Computed values

SiWO4 in Cmmm / DFT (PBE) / unit cell volume (Z = 2): 115.6 Å³
zinc-blende AlAs in F-43m / PBE+D3(BJ) / unit cell volume (8 atoms): 183.3 Å³
In2CaF6 in C2/c / r2SCAN meta-GGA / unit cell volume (36 atoms): 513.0 Å³
MnSnO4 in P21212 / r2SCAN+U / volume of the unit cell (Z = 2): 126.0 Å³
Sc5AlN6 in C2/m / DFT (PBE) / cell volume (24 atoms): 266.1 Å³
Al6CuPtRh in P4mm / DFT (PBEsol) / volume of the unit cell (Z = 1): 149.6 Å³
Ni2CoFeB4 in Pm / DFT-LDA / unit cell volume: 59.95 Å³ / number of formula units Z: 1
Cu2SnO5 in P1 / r2SCAN+rVV10 / cell volume: 640.1 Å³ / number of atoms in the cell: 56
TiMgCs2Te4 in I-42m / rMS-RPBEl / unit cell volume (Z = 2): 685.8 Å³ / volume per atom: 42.86 Å³
BaZnP2O7 in P-1 / r2SCAN+rVV10 / unit-cell volume (22 atoms): 281.8 Å³
BiZr2 in I4/mmm / PET-MAD-S 1.6 (machine-learned potential) / unit cell volume (12 atoms): 288.5 Å³
AgInS2O8 in C2/m / DFT (PBEsol) / unit-cell volume: 329.2 Å³ / number of formula units Z: 2 / volume per atom: 13.72 Å³
Ga4As3Sb in R3m / GFN1-xTB (tight binding) / conventional cell volume (hexagonal axes): 607.7 Å³ / number of atoms in the cell: 24
InAuPt2 in P4/mmm / HSE06 hybrid DFT / conventional cell volume: 66.78 Å³ / number of formula units Z: 1 / volume per atom: 16.69 Å³
Mg3ZnO4 in P4/mmm / rigid-ion Morse (force field) / unit cell volume: 75.28 Å³ / number of formula units Z: 1 / volume per atom: 9.410 Å³
InCuHf in P6_3mc / mBEEF / cell volume V (Z = 2): 109.1 Å³
PtCdAgZn in P4mm / HSE03+SOC (remark: doubtful: it relaxed to a cell whose proportions differ from the given one's by over 8%) / cell volume (4 atoms): 68.21 Å³
Sn2La4I3 in P-3m1 / vdW-DF-cx / cell volume V: 331.7 Å³ / number of formula units Z: 1
Cu2V6O15 in P-1 / r2SCAN meta-GGA / volume of the conventional unit cell: 265.9 Å³ / number of formula units Z: 1 / volume per atom: 11.56 Å³
Ge2Si in P3m1 / PET-OMat-S (machine-learned potential) / unit cell volume: 270.9 Å³ / number of atoms in the cell: 12
SiGe3C4 in Pm-3m / r2SCAN+rVV10 / volume of the conventional unit cell: 78.21 Å³ / number of formula units Z: 1
MoO3 in Ima2 / r2SCAN+U / unit-cell volume (Z = 4): 221.1 Å³
Cd15BaO16 in Im-3m / HSE06 hybrid DFT / cell volume V: 863.4 Å³ / number of atoms in the cell: 64
rock-salt CdTe in Fm-3m / PET-OMat-S (machine-learned potential) / unit-cell volume (Z = 4): 230.9 Å³